First-principles data

r2SCAN gives Ru₂LaSi₂ in #139 a conventional cell volume (Z = 2) of 178.7 Å³.